Computed values

* BaAlB4O8(OH)·H2O (No. 15): DFT (r2SCAN) abs(C_Q) for Al 2.46 MHz, frequency of the uppermost Al NQR line 0.720 MHz
* Sr2UAmO6 (No. 14): r2SCAN+U mean atomic volume 15.9 Å^3/atom